| compound | space group | functional | remark | result |
|---|---|---|---|---|
| Tl2Ag2GeTe4 | Ibam | r2SCAN meta-GGA | - | unit-cell volume 1150 Å³; number of formula units Z 4 |
| SnGeS3 | P2_1/c | r2SCAN+rVV10 | - | unit cell volume (Z = 4) 490.0 Å³ |
| C12H7NO3 | P-1 | r2SCAN+rVV10 | - | unit cell volume 437.5 Å³; number of formula units Z 2; volume per atom 9.510 Å³ |
| Ni6InSnBiSb | Pmm2 | SevenNet-l3i5 (machine-learned potential) | - | unit cell volume (10 atoms) 161.8 Å³ |
| 3C-SiC | F-43m | PET-OMat-S (machine-learned potential) | - | unit cell volume (Z = 4) 83.81 Å³; volume per atom 10.48 Å³ |
| Cu2PO4 | I-42m | r2SCAN meta-GGA | - | unit cell volume 164.4 Å³; number of formula units Z 2 |
| Y4AuHg | P4/mmm | r2SCAN meta-GGA | - | unit cell volume (6 atoms) 166.7 Å³ |
| Cs3TlMn2Cl9 | P-3m1 | r2SCAN+U+rVV10 | - | unit cell volume 425.6 Å³; number of atoms in the cell 15; volume per atom 28.37 Å³ |
| Gd2Ti2O5Se2 | I4/mmm | PBE+U | - | unit cell volume (22 atoms) 359.0 Å³ |
| Sc2AlO3N | R3m | r2SCAN meta-GGA | - | volume of the unit cell (hexagonal axes) 223.9 Å³; number of atoms in the cell 21 |
| rutile IrO2 | - | DFT (PBE) | - | cell volume (Z = 2) 65.75 Å³ |
| Zr2Al3C4 | P6_3/mmc | DFT (PBEsol) | - | volume of the unit cell (18 atoms) 213.1 Å³ |
| Ba3Hf2PbO9 | P-3m1 | SevenNet-l3i5 (machine-learned potential) | - | unit cell volume 229.5 Å³; number of atoms in the cell 15 |
| Hf3Pb | Pm-3m | r2SCAN meta-GGA | - | cell volume 88.48 Å³; number of atoms in the cell 4 |
| NiAs-type TiAs | P63/mmc | DFT (PBEsol) | - | unit cell volume (4 atoms) 68.49 Å³; volume per atom 17.12 Å³ |
| α-Bi2Mo3O12 | - | vdW-DF3-opt2 | - | conventional cell volume (68 atoms) 950.0 Å³ |
| CdTaVO6 | Cm | r2SCAN+rVV10 | - | conventional cell volume (18 atoms) 223.4 Å³ |
| SrLuMn4O7 | Cc | PBE+U | - | cell volume (Z = 4) 712.4 Å³ |
| Na2O | I41/amd | SevenNet-l3i5 (machine-learned potential) | - | unit cell volume 191.4 Å³; number of formula units Z 4 |
| NbMnCo2Sb2 | I-42d | r2SCAN meta-GGA | - | volume of the conventional unit cell 411.6 Å³; number of formula units Z 4 |
| Lu3ScCS3 | Amm2 | PET-OMAD-S (machine-learned potential) | - | cell volume (Z = 2) 279.2 Å³ |
| Hf2NbIn | Cmcm | HISS | - | unit cell volume 331.4 Å³; number of formula units Z 4 |
| ordered Al0.5In0.5N | P3m1 | MACE-MPA-0+D3(BJ) (machine-learned potential) | - | unit cell volume 51.47 Å³; number of atoms in the cell 4 |
| ZrS2Br2 | C2/m | rVV10 | - | unit cell volume (Z = 4) 532.5 Å³ |
| B2CTe | I-42d | SevenNet-l3i5 (machine-learned potential) | doubtful: it relaxed to a cell whose proportions differ from the given one's by over 8% | unit cell volume 190.2 Å³; number of formula units Z 4 |
| CaCuAl | P-62m | r2SCAN meta-GGA | - | unit cell volume 177.8 Å³; number of atoms in the cell 9 |
| TaTe2 | Cmc21 | optB86b-vdW | - | unit cell volume (Z = 12) 955.8 Å³ |
| InGa3O6 | Cm | r2SCANh | - | conventional cell volume 231.4 Å³; number of formula units Z 2 |
| Y5Mg4Ga | P4/mmm | r2SCAN meta-GGA | - | cell volume V 265.9 Å³; number of atoms in the cell 10 |
| PtNiCu2 | Pmm2 | PET-OMat-S (machine-learned potential) | - | conventional cell volume 50.43 Å³; number of atoms in the cell 4; volume per atom 12.61 Å³ |
| Ba2CaCl6 | P-62m | r2SCAN meta-GGA | - | unit cell volume 240.8 Å³; number of atoms in the cell 9; volume per atom 26.76 Å³ |
| CuAgIn2S4 | I-4 | DFT-LDA | - | cell volume V 349.1 Å³; number of formula units Z 2 |